When In2Al2PSb3 (P-4m2) is calculated with PET-OMAD-S (machine-learned potential), the volume of the conventional unit cell is 235.0 Å³ and the number of formula units Z is 1.